First-principles data

We ran r2SCAN + spin-orbit coupling on monoclinic barium bismuth oxide in C2/m (remark: The undoped crystal's own electrons and holes change the coefficient by 10 μV/K or more up to 10¹⁸ per cm³ at 300 K, up to 10²⁰ at 600 K and up to 10²⁰ at 900 K, and the second set's often at heavier doping and lower temperature too. Those values, of which some even have their sign reversed, hang on the gap, and on giving electrons and holes the same relaxation time. r2SCAN usually makes a gap too narrow. HSE06 gives these bands a gap of 0.59 eV) and found that its intrinsic Seebeck coefficient at 300 K is -118 uV/K, its intrinsic Seebeck coefficient at 600 K is -66 uV/K and its intrinsic Seebeck coefficient at 900 K is -58 uV/K.
We ran r2SCAN + spin-orbit coupling on MgCdZn2Te4 in I-42m and found that its intrinsic Seebeck coefficient along the a axis at 900 K is -566 uV/K and its thermoelectric power of the undoped crystal parallel to the c axis at 900 K is -531 uV/K.
When SrGa2As2 in P2/m is calculated with HSE06 + spin-orbit coupling, the intrinsic Seebeck coefficient at 600 K is -290 uV/K and the intrinsic Seebeck coefficient at 900 K is -175 uV/K.
We ran HSE06 + spin-orbit coupling on monoclinic Ba$_2$LaAg$_5$Se$_6$ in C2/m and found that its intrinsic Seebeck coefficient at 900 K is -414 uV/K.
We ran HSE06 + spin-orbit coupling on monoclinic Ag$_2$HgGeTe$_3$Se in Cm and found that its undoped Seebeck coefficient along the best-conducting direction at 300 K is -207 uV/K, its undoped Seebeck coefficient along the best-conducting direction at 600 K is -172 uV/K, its undoped Seebeck coefficient along the best-conducting direction at 900 K is -151 uV/K, its thermopower S at 300 K (undoped, direction of second-highest electrical conductivity) is -239 uV/K, its thermopower S at 600 K (undoped, direction of second-highest electrical conductivity) is -174 uV/K and its thermopower S at 900 K (undoped, direction of second-highest electrical conductivity) is -140 uV/K.
When orthorhombic Ba$_2$MgAsP in Cmc2$_1$ is calculated with r2SCAN + spin-orbit coupling (remark: The undoped crystal's own electrons and holes change the coefficient by 10 μV/K or more up to 10¹⁸ per cm³ at 900 K, and the second set's often at heavier doping and lower temperature too. Those values hang on the gap, and on giving electrons and holes the same relaxation time. r2SCAN usually makes a gap too narrow. HSE06 gives these bands a gap of 1.37 eV), the intrinsic Seebeck coefficient at 600 K is -303 uV/K and the intrinsic Seebeck coefficient at 900 K is -269 uV/K.
When rhombohedral BTe in R$\bar{3}$m is calculated with r2SCAN + spin-orbit coupling, the intrinsic Seebeck coefficient at 900 K is -133 uV/K.
When hexagonal Mg$_2$PtSi in P6$_3$/mmc is calculated with r2SCAN + spin-orbit coupling (remark: The undoped crystal's own electrons and holes change the coefficient by 10 μV/K or more up to 10²¹ per cm³ at 300 K, up to 10²¹ at 600 K and up to 10²¹ at 900 K, and the second set's often at heavier doping and lower temperature too. Those values hang on the overlap, and on giving electrons and holes the same relaxation time), the intrinsic Seebeck coefficient at 300 K is 1 uV/K, the intrinsic Seebeck coefficient at 600 K is 2 uV/K and the intrinsic Seebeck coefficient at 900 K is 2 uV/K.
We ran r2SCAN + spin-orbit coupling on orthorhombic SrNb$_2$O$_4$ in Pbcm and found that its intrinsic Seebeck coefficient along the a axis at 900 K is 203 uV/K and its thermoelectric power of the undoped crystal parallel to the c axis at 900 K is 134 uV/K.
When tetragonal Cu$_2$GaAlSe$_4$ in I$\bar{4}$ is calculated with r2SCAN + spin-orbit coupling (remark: The undoped crystal's own electrons and holes change the coefficient by 10 μV/K or more up to 10¹⁸ per cm³ at 900 K, and the second set's often at heavier doping and lower temperature too. Those values hang on the gap, and on giving electrons and holes the same relaxation time. r2SCAN usually makes a gap too narrow. HSE06 gives these bands a gap of 1.73 eV), the intrinsic Seebeck coefficient along the a axis at 600 K is -620 uV/K, the intrinsic Seebeck coefficient along the a axis at 900 K is -414 uV/K, the thermoelectric power of the undoped crystal parallel to the c axis at 600 K is -577 uV/K and the thermoelectric power of the undoped crystal parallel to the c axis at 900 K is -390 uV/K.
We ran r2SCAN + spin-orbit coupling on trigonal Mg$_2$Al$_2$Se$_5$ in P$\bar{3}$m1 and found that its intrinsic Seebeck coefficient along the a axis at 900 K is -749 uV/K and its thermoelectric power of the undoped crystal parallel to the c axis at 900 K is -1080 uV/K.
When trirutile-type magnesium bismuthate is calculated with r2SCAN + spin-orbit coupling (remark: The undoped crystal's own electrons and holes change the coefficient by 10 μV/K or more up to 10¹⁹ per cm³ at 300 K, up to 10²⁰ at 600 K and up to 10²⁰ at 900 K, and the second set's often at heavier doping and lower temperature too. Those values, of which some even have their sign reversed, hang on the gap, and on giving electrons and holes the same relaxation time. r2SCAN usually makes a gap too narrow. HSE06 gives these bands a gap of 1.09 eV), the intrinsic Seebeck coefficient along the a axis at 300 K is -212 uV/K, the intrinsic Seebeck coefficient along the a axis at 600 K is -136 uV/K, the intrinsic Seebeck coefficient along the a axis at 900 K is -117 uV/K, the thermoelectric power of the undoped crystal parallel to the c axis at 600 K is -159 uV/K and the thermoelectric power of the undoped crystal parallel to the c axis at 900 K is -136 uV/K.
When Sc4SeS5 in C2/m is calculated with HSE06 + spin-orbit coupling, the undoped Seebeck coefficient along the best-conducting direction at 600 K is -480 uV/K, the undoped Seebeck coefficient along the best-conducting direction at 900 K is -379 uV/K, the thermopower S at 600 K (undoped, direction of second-highest electrical conductivity) is -564 uV/K, the thermopower S at 900 K (undoped, direction of second-highest electrical conductivity) is -392 uV/K, the S (undoped, third-best conducting axis, 600 K) is 932 uV/K and the S (undoped, third-best conducting axis, 900 K) is 721 uV/K.
We ran r2SCAN + spin-orbit coupling on CuSi2P3 in Cc (remark: The undoped crystal's own electrons and holes change the coefficient by 10 μV/K or more up to 10¹⁸ per cm³ at 600 K and up to 10¹⁹ at 900 K, and the second set's often at heavier doping and lower temperature too. Those values, of which some even have their sign reversed, hang on the gap, and on giving electrons and holes the same relaxation time. r2SCAN usually makes a gap too narrow. HSE06 gives these bands a gap of 0.98 eV) and found that its S (undoped, third-best conducting axis, 300 K) is 812 uV/K, its S (undoped, third-best conducting axis, 600 K) is 198 uV/K and its S (undoped, third-best conducting axis, 900 K) is -349 uV/K.
We ran HSE06 + spin-orbit coupling on NbP2 in C2/m and found that its intrinsic Seebeck coefficient at 300 K is 24 uV/K, its intrinsic Seebeck coefficient at 600 K is 19 uV/K and its intrinsic Seebeck coefficient at 900 K is 5 uV/K.
When sudovikovite (platinum(IV) selenide) is calculated with r2SCAN + spin-orbit coupling (remark: The undoped crystal's own electrons and holes change the coefficient by 10 μV/K or more up to 10²⁰ per cm³ at 300 K, up to 10²⁰ at 600 K and up to 10²¹ at 900 K, and the second set's often at heavier doping and lower temperature too. Those values, of which some even have their sign reversed, hang on the overlap, and on giving electrons and holes the same relaxation time. r2SCAN can close a real gap. HSE06 gives these bands no gap), the intrinsic Seebeck coefficient at 300 K is -56 uV/K, the intrinsic Seebeck coefficient at 600 K is -83 uV/K and the intrinsic Seebeck coefficient at 900 K is -81 uV/K.
We ran HSE06 + spin-orbit coupling on monoclinic Y$_3$BiO$_3$ in C2/m and found that its undoped Seebeck coefficient along the best-conducting direction at 600 K is 634 uV/K, its undoped Seebeck coefficient along the best-conducting direction at 900 K is 452 uV/K, its thermopower S at 600 K (undoped, direction of second-highest electrical conductivity) is -371 uV/K, its thermopower S at 900 K (undoped, direction of second-highest electrical conductivity) is -284 uV/K, its S (undoped, third-best conducting axis, 600 K) is -60 uV/K and its S (undoped, third-best conducting axis, 900 K) is -94 uV/K.